Calculated properties

1. stannous sulfate (SnSO4) in P21/c: r²SCAN m* of holes at 17° from the c-axis 2.7 m_0, hole effective mass at 17° from the normal to the bc plane 5.5 m_0, hole effective mass along the b axis 12 m_0
2. Na4CaSi2Te6 in C2: r²SCAN+rVV10 E_f -0.9 eV per atom
3. InBa2O3F in P4/nmm, magnesium atom occupying an indium lattice site (Mg_In), growth conditions giving the lowest defect formation energy: r²SCAN with HSE06 band edges (remark: further charges may be stable) formation energy at the VBM for charge state -1 1.38 eV
4. B2CSe in I-42d: HLE16 computed bandgap energy 1.5 eV
5. TiSc3P4 in Cmmm: r²SCAN N(EF) 0.27 per eV per atom
6. AlPdBaSi2 in I-4m2: r²SCAN L* value 76, CIE 1976 a* coordinate -3, color parameter b* 1, chroma in the CIE L*a*b* colour space 3
7. C2H6F3NOSi in P21/c: r²SCAN+rVV10 minimum H–C interatomic distance 1.09 Å, minimum N–C interatomic distance 1.46 Å, minimum N–O interatomic distance 1.51 Å, minimum Si–F interatomic distance 1.59 Å
8. inverse spinel zinc orthostannate in Imma: r²SCAN+rVV10 crystallographic density Dx 6.48 g/cm3, energy relative to the most stable decomposition products 14 meV per atom, cohesive energy per atom 4.38 eV per atom; vs expt.: Zn2SnO4 (spinel, Fd-3m): density = 6.393 g/cm³ (X-ray density)
9. Bi2Sc3Te in C2/m: r²SCAN+rVV10 net magnetic moment μ 0.0 μ_B/atom
10. VZn2N3 in Cmc21: r²SCAN frequency of the strongest Raman-active phonon 835 cm⁻¹, area % of the strongest Raman peak 46, scattering efficiency of the strongest Raman line 2500 ×10⁻⁹ per cm per sr, total Raman scattering efficiency 5500 ×10⁻⁹ per cm per sr, mean ε∞ 8.07
11. NiUO4 in Imma: r²SCAN+U Ni spin moment magnitude (with SOC) 1.69 Bohr magnetons
12. ScTi2N3 in Immm: r²SCAN scandium electric field gradient (Vzz) -1.54 ×10²¹ V/m², scandium electric field gradient (EFG) asymmetry parameter 0.14, absolute value of the nuclear quadrupole coupling constant of scandium 8.22 MHz, highest Sc NQR frequency 1.76 MHz, titanium electric field gradient (Vzz) 1.23 ×10²¹ V/m², titanium electric field gradient (EFG) asymmetry parameter 0.20
13. Sr7BeMn16F48 in Cm: HSE energy relative to the most stable decomposition products 51 meV per atom
14. HfSn4Se10 in P-3m1: r²SCAN+D3(BJ) harmonic mean of the directional hole effective masses 0.318 m_0
15. GaNb14Ta in P4/mmm: r²SCAN Re εr at 633 nm wavelength -12, ε2 at 633 nm 22
16. GdRbTe2O8 in C2/c: r²SCAN net magnetic moment μ 0.0 μ_B/atom